DFT results

| Crystal | Symmetry | Theory | Result |
|---|---|---|---|
| Ba₂LaO₆Ta | C2/m | GGA-PBE | unit-cell volume 331.1 Å³; number of atoms in the cell 20 |
| FeAlO2F2 | I41md | r2SCAN+rVV10 | unit-cell volume (Z = 4) 243.1 Å³ |
| Mg₂SiSnSr₂ | P2₁/m | r2SCAN meta-GGA | unit-cell volume (12 atoms) 336.7 Å³; volume per atom 28.06 Å³ |
| 2H-stannic sulfide | P3̄m1 | DFT-LDA | unit-cell volume (Z = 1) 65.53 Å³ |